Computed values

Crystal & Symmetry & Theory & Remark & Result \\
\hline
TaTi on amorphous Al2O3 & - & r²SCAN & a learned potential made the glass & work function of the metal surface exposed by separating the interface 3.56 eV; ideal work of separation with unrelaxed surfaces 3.44 J/m^2 \\
Ba$_{2}$NiCuN & P4/mmm, no. 123 & r²SCAN & - & mean imaginary part of the interband dielectric function from 800 to 2500 nm 17 \\
Cs$_{3}$OAt & P6$_{3}$/mmc, no. 194 & r2SCAN+rVV10 shifted to the HSE06 gap & - & ordinary-ray index of refraction at a wavelength of 589 nm 1.96; n (E ∥ c, λ = 589 nm) 2.00 \\
ZnGaAsS & R3m, no. 160 & r²SCAN & - & density 4.72 g/cm^3; E$_{hull}$ (compound itself excluded from the hull) 40 meV/atom; cohesive energy E$_{c}$ 3.21 eV/atom \\
RbSr$_{2}$TaO$_{5}$ & Immm, no. 71 & HSE & without LO-TO splitting & highest-frequency Γ mode without LO–TO splitting 718 1/cm \\
Ba$_{4}$SrAu$_{2}$O$_{8}$ & I4/mmm, no. 139 & GW (G₀W₀@r2SCAN) & - & calculated VBM–CBM gap 3.23 eV \\
Ti$_{3}$Ga$_{2}$Al$_{3}$ & Pmmm, no. 47 & r²SCAN & metallic, and in good metals electrons carry most of the heat & B/G ratio 1.40; longitudinal sound velocity 6.91 km/s; transverse elastic wave velocity v$_{t}$ 4.17 km/s; average sound velocity 4.62 km/s; T$_{D}$ 550 K; minimum lattice thermal conductivity 1.4 W m-1 K-1 \\
ScHfRh & P4/nmm & r²SCAN & - & Hf NQCC (absolute value) 651 MHz; highest nuclear quadrupole resonance frequency of hafnium 140 MHz; electric field gradient V$_{zz}$ at Rh -0.73 ×10²¹ V/m²; electric field gradient asymmetry η at the rhodium nucleus 0.00 \\